First-principles data

## rhombohedral BiFeO3 in R3c, transition: Néel
HSE06 fit to orders, Monte Carlo results
Néel temperature by the fit to orders in HSE06: 503 K
lab value: Néel temperature = 370 °C (G-type)